TlBiS4 in P4/nbm by r²SCAN+rVV10 -> volume 24 Å³/atom
Pt1 Si1 Ti1 in F4̄3m, (001) in-plane biaxial strain of +1%, no out-of-plane cell relaxation by r2SCAN -> computed smallest direct gap 2.023 eV
Hg2 Mg1 S3 in Imm2 by r²SCAN+SOC (remark: The undoped crystal's own electrons and holes change the coefficient by 10 μV/K or more up to 10¹⁸ per cm³ at 900 K, and the second set's often at heavier doping and lower temperature too. Those values hang on the gap, and on giving electrons and holes the same relaxation time. r2SCAN usually makes a gap too narrow. HSE06 gives these bands a gap of 1.53 eV) -> undoped conductivity over relaxation time (600 K) 0.00045 ×10¹⁸ per Ω m s, undoped conductivity over relaxation time (900 K) 0.019 ×10¹⁸ per Ω m s
Bi2 S1 Se2 in R3m by r²SCAN+rVV10 -> field gradient Vzz (S) -4.04 ×10²¹ V/m², field gradient's asymmetry (S) 0.00, quadrupole coupling size (S) 6.79 MHz, highest NQR line (S) 3.39 MHz
Rb3CeBi3S8 in R-3m by r²SCAN+rVV10 -> formation energy -1.1 eV/atom
Cd1 Mg1 Se2 in Cm, at p = 1 GPa by PBEsol -> lowest optical phonon at the zone centre (negative if imaginary) 34.53 cm⁻¹, mean electronic relative permittivity 5.933, long-wavelength refractive index (mean over directions) 2.436
As3 Sb1 Se6 in P2₁/m by r²SCAN+rVV10 -> mean Bader charge (Sb) 1.01 e, mean Bader charge (As) 0.61 e, mean Bader charge (Se) -0.47 e
Ti3Ir3Ge2Si in P-62m by r2SCAN -> shear modulus 103 GPa, Young's modulus 268 GPa, Poisson ratio 0.30, density 11.1 g/cm³, hydrostatic bulk modulus 219 GPa, universal anisotropy index 0.04
C4H5IN2O in P-1 by HSE06+BSE -> binding energy of the lowest direct exciton 1.809 eV, energy of the lowest bright exciton 3.903 eV, refractive index at 589 nm with excitons 1.866
As1 In1 Se1 Zn1 in R3m by r²SCAN+rVV10 -> field gradient Vzz (Se) 2.13 ×10²¹ V/m², field gradient's asymmetry (Se) 0.00
Ge1 Hg2 S1 in R3m by r²SCAN+rVV10 -> volume 25 Å³/atom
F2 Gd2 Mg1 Na2 O12 Si4 in P2₁/c by r2SCAN -> mean spins with what they induce (Gd) 7 μB